ScTbRb<sub>2</sub>Te<sub>4</sub> in P2/m, #10, Fe substitutional on Sc by r2SCAN+rVV10 with HSE06 band edges => zero phonon line (electron capture at charge 0) 1.00 eV, relaxation energy (electron capture at charge 0) 0.23 eV, mean phonon energy (electron capture at charge 0) 16 meV, lower bound on the Huang Rhys factor (electron capture at charge 0) 14.7, classical barrier to nonradiative capture (electron capture at charge 0) 0.64 eV, emission peak if radiative (electron capture at charge 0) 0.77 eV
NbVAl in Pnma by r2SCAN meta-GGA => quadrupole coupling size (V) 4.20 MHz, highest NQR line (V) 0.892 MHz, field gradient Vzz (Al) 1.07 ×10²¹ V/m², field gradient's asymmetry (Al) 0.60, quadrupole coupling size (Al) 3.78 MHz, highest NQR line (Al) 1.07 MHz
SnTi<sub>4</sub>C<sub>2</sub>Se in P-6m2, #187 by DFT-LDA => density of states within about 0.2 eV of the Fermi level 0.459 states/eV per atom
CrSbBr<sub>6</sub> in C2, #5 by r2SCAN+U+rVV10 => energy above hull 27 meV/atom, density 4.46 g/cm³, formation energy with spin-orbit coupling -0.796 eV/atom
L10 PtCo in P4/mmm, #123, dilute solid solution of aluminum by r2SCAN meta-GGA (remark: it replaces Co) => heat of solution at saturation 0.28 eV, change of volume 3.2 Å³ per solute atom
Rh<sub>2</sub>AuSe<sub>4</sub> in Fd-3m, #227 by r2SCAN meta-GGA => wavelength (dip in reflectance) 650 nm, reflectance (dip in reflectance) 41 %
SrLiB<sub>9</sub>O<sub>15</sub> in R3c, #161 by r2SCAN meta-GGA => bulk modulus 43 GPa
GaMg<sub>2</sub>PN<sub>4</sub> in Pmn2<sub>1</sub>, #31, N antisite on the Ga site, Δμ at the growth limit of lowest defect ΔH<sub>f</sub> by r2SCAN with HSE06 band edges => formation energy with Fermi level at valence band top (charge +2) 5.90 eV, formation energy with Fermi level at valence band top (charge +1) 6.67 eV, formation energy with Fermi level at valence band top (charge 0) 7.59 eV, formation energy with Fermi level at valence band top (charge -1) 9.73 eV, formation energy with Fermi level at valence band top (charge -2) 12.93 eV
ZrPd<sub>2</sub>Sb in P6<sub>3</sub>/mmc, #194 by r2SCAN meta-GGA => unscreened plasma energy of free electrons 3.56 eV, least unscreened plasma energy over polarisations 1.97 eV, lowest plasmon 13.38 eV, sunlight absorbed by an opaque piece 50 %, daylight through a 10 nm film 27 %, width of hyperbolic range 0.04 eV
NiAs-type nickel(II) sulfide by r2SCANh => isotropic shear modulus 54.2 GPa, isotropic Young's modulus 140 GPa, isotropic Poisson's ratio 0.291, elastic constant C11 194 GPa, elastic constant C12 77.2 GPa, elastic constant C13 68.6 GPa
In<sub>3</sub>AgP<sub>2</sub>Te<sub>2</sub> in P-4m2, #115 by r2SCAN+rVV10 => mean phonon frequency (Ag) 83 cm-1, mean phonon frequency (In) 118 cm-1, mean phonon frequency (P) 280 cm-1, mean phonon frequency (Te) 113 cm-1
CuPt-ordered AlGaAs<sub>2</sub>, Si substitutional on Ga, Δμ at the growth limit of lowest defect ΔH<sub>f</sub> by r2SCAN with HSE06 band edges => formation energy with Fermi level at valence band top (charge +1) -0.51 eV, formation energy with Fermi level at valence band top (charge 0) 1.20 eV, formation energy with Fermi level at valence band top (charge -1) 3.32 eV
AlInCu<sub>2</sub>Ni<sub>2</sub>Hf<sub>2</sub> in P-4m2, #115 by r2SCAN meta-GGA => plasma frequency 3.64 eV, rms Fermi velocity 4.40 ×10⁵ m/s, resistivity times mean free path 17.1 ×10⁻¹⁶ Ω m², lowest plasma frequency 3.49 eV, highest plasma frequency 3.72 eV, resistivity times mean free path along best axis 16.4 ×10⁻¹⁶ Ω m²
Rb3Sc2Cl9 in R-3c by r2SCAN+rVV10 => energy above hull 0.0 meV/atom, cohesive energy 4.12 eV/atom, density 2.90 g/cm³
EuRb<sub>2</sub>F<sub>4</sub> in I4/mmm, #139 by HSE06 hybrid DFT => calculated band gap 1.10 eV
In<sub>3</sub>AsS<sub>6</sub> in P-1, #2 by r2SCAN+rVV10 => density 4.60 g/cm³, energy above competing phases 21 meV/atom, cohesive energy 3.55 eV/atom